{"compound": "orthorhombic Ca2HfS4", "space_group": "Pbam", "method": "r²SCAN", "cell volume V [Å³]": 317.0, "number of atoms in the cell": 14}